First-principles data

crystal; symmetry; method; remark; result
ZnVSF5; P-1; r²SCAN+U shifted to the HSE06 gap; -; "refractive index at 589 nm (at 49° from b) 0.43; refractive index at 589 nm (at 42° from a) 1.57; refractive index at 589 nm (at 22° from c) 1.74"
glassy S0.5Si0.36Ge0.14; -; r²SCAN+rVV10; a learned potential made the glass; "electronic dielectric constant 6.15; static dielectric constant 8.66"
Fe2 Pd1; #227; r2SCAN; -; "states at the Fermi level per eV per atom of its element (Fe 3d) 0.48; states at the Fermi level per eV per atom of its element (Pd 4d) 0.21"
LaCu2Al3; P6/mmm; r2SCAN; -; bulk modulus 98 GPa